formula; symmetry; case; method; remark; result
6H-perovskite Ba3BiIr2O9; -; -; r²SCAN; -; "ΔE_hull 7 meV per atom; energy of cohesion 5.10 eV/atom; mass per unit volume 8.45 g/cm3; formation energy with SOC -1.865 eV/atom"
La4Se3S3; Pmc21; -; PBEsol; -; lowest optical phonon frequency at Γ (imaginary shown as negative) 44.88 cm^-1
ScRhAu2; P4/mmm; -; HSE06; -; lowest optical phonon frequency at Γ (imaginary shown as negative) 93.98 cm^-1
RbBeInI4; P21/m; -; r2SCAN+rVV10; -; "mean Bader basin volume V_Bader of Rb 30.5 Å³; mean Bader basin volume V_Bader of Be 2.6 Å³; mean Bader basin volume V_Bader of In 31.1 Å³; mean Bader basin volume V_Bader of I 50.1 Å³"
Sr2AuP; R-3m; -; PET-OMat-S (machine-learned potential); without LO-TO splitting; highest optical phonon frequency at Γ 208 cm^-1
BaRhSnGe; P4/nmm; -; r²SCAN; -; g(EF) 0.38 per eV per atom
Th2NiB10; Pbam; (010) surface, terminated by B over Ni and, on the other side, terminated by 2 B over Th; r²SCAN; -; "avg. surface energy γs 2.50 J m⁻²; azimuthally averaged mean surface stress (tensile > 0) 1.1 N/m"
Li2FeW2O8; P-1; -; r2SCAN+U shifted to the HSE06 gap; -; "index of refraction at 589 nm along a principal axis tilted 48° from a 2.21; 589 nm refractive index for polarization 41° off the c-axis 2.25; n(589 nm) at 21° from the b axis 2.33"